Calculated properties

Crystal; Symmetry; Case; Method; Computed largest Eg near the Fermi energy [eV]; Computed energy of the lowest unoccupied state relative to the highest occupied state [eV]
Cs₃RbHg₂Sn₂; #6; Ba_Rb defect, sublattice concentration 1/4; HSE06; 0.450; 0.000